Calculated properties

Mn3Zn10 (Fmm2, orthorhombic) by DFT-r2SCAN -> average volume of manganese atoms by Bader partitioning 13.0 Å³, average volume of zinc atoms by Bader partitioning 14.6 Å³
NH4VO2(SO4)·3H2O (P2_1, monoclinic) by r2SCAN+rVV10 -> average volume of nitrogen atoms by Bader partitioning 14.1 Å³, average volume of hydrogen atoms by Bader partitioning 2.0 Å³, average volume of vanadium atoms by Bader partitioning 6.7 Å³, average volume of sulfur atoms by Bader partitioning 3.5 Å³, average volume of oxygen atoms by Bader partitioning 15.7 Å³
Cs3RbOCl2 (Immm, orthorhombic) by r2SCAN+rVV10 -> average volume of cesium atoms by Bader partitioning 39.1 Å³, average volume of rubidium atoms by Bader partitioning 27.4 Å³, average volume of oxygen atoms by Bader partitioning 17.8 Å³, average volume of chlorine atoms by Bader partitioning 41.7 Å³
ordered Au3Ga0.5Al0.5 (I4/mmm, tetragonal) by DFT-r2SCAN -> average volume of gold atoms by Bader partitioning 19.6 Å³, average volume of gallium atoms by Bader partitioning 12.9 Å³, average volume of aluminum atoms by Bader partitioning 7.7 Å³
Li2PbHfF8 (I-4, tetragonal) by DFT-r2SCAN -> average volume of lithium atoms by Bader partitioning 3.2 Å³, average volume of lead atoms by Bader partitioning 19.7 Å³, average volume of hafnium atoms by Bader partitioning 9.2 Å³, average volume of fluorine atoms by Bader partitioning 14.2 Å³
Ba4CuAg3 (Pmm2) by DFT-r2SCAN -> average volume of barium atoms by Bader partitioning 34.2 Å³, average volume of copper atoms by Bader partitioning 33.3 Å³, average volume of silver atoms by Bader partitioning 38.0 Å³
TiVInC (P-3m1) by DFT-r2SCAN -> average volume of titanium atoms by Bader partitioning 10.0 Å³, average volume of vanadium atoms by Bader partitioning 10.2 Å³, average volume of indium atoms by Bader partitioning 23.8 Å³, average volume of carbon atoms by Bader partitioning 12.5 Å³
Fe2As (P4/nmm) by DFT-r2SCAN -> average volume of iron atoms by Bader partitioning 11.2 Å³, average volume of arsenic atoms by Bader partitioning 19.5 Å³
LiV5Cl12 (C2/m, monoclinic) by r2SCAN+U+rVV10 -> average volume of lithium atoms by Bader partitioning 3.5 Å³, average volume of vanadium atoms by Bader partitioning 10.7 Å³, average volume of chlorine atoms by Bader partitioning 27.2 Å³
Sc4Rh2AuIn (R-3m, rhombohedral) by DFT-r2SCAN -> average volume of scandium atoms by Bader partitioning 11.0 Å³, average volume of rhodium atoms by Bader partitioning 26.6 Å³, average volume of gold atoms by Bader partitioning 27.2 Å³, average volume of indium atoms by Bader partitioning 25.2 Å³
Sr3ScSb3 (P2_1/c, monoclinic) by r2SCAN+rVV10 -> average volume of strontium atoms by Bader partitioning 22.2 Å³, average volume of scandium atoms by Bader partitioning 13.2 Å³, average volume of antimony atoms by Bader partitioning 57.1 Å³
Sr3ZnAl4O10 (Pca2_1, orthorhombic) by DFT-r2SCAN -> average volume of strontium atoms by Bader partitioning 17.1 Å³, average volume of zinc atoms by Bader partitioning 11.1 Å³, average volume of aluminum atoms by Bader partitioning 3.5 Å³, average volume of oxygen atoms by Bader partitioning 17.2 Å³
YZrNi2 (Amm2, orthorhombic) by DFT-r2SCAN -> average volume of yttrium atoms by Bader partitioning 15.3 Å³, average volume of zirconium atoms by Bader partitioning 16.5 Å³, average volume of nickel atoms by Bader partitioning 20.3 Å³
HoCu2Si2 (I4/mmm, tetragonal) by DFT-r2SCAN -> average volume of holmium atoms by Bader partitioning 15.5 Å³, average volume of copper atoms by Bader partitioning 13.7 Å³, average volume of silicon atoms by Bader partitioning 16.9 Å³
BaPt4Ge (C2/m, monoclinic) by DFT-r2SCAN -> average volume of barium atoms by Bader partitioning 23.0 Å³, average volume of platinum atoms by Bader partitioning 20.8 Å³, average volume of germanium atoms by Bader partitioning 14.4 Å³
BaCu3Zn9 (C2/m, monoclinic) by DFT-r2SCAN -> average volume of barium atoms by Bader partitioning 23.8 Å³, average volume of copper atoms by Bader partitioning 14.5 Å³, average volume of zinc atoms by Bader partitioning 15.5 Å³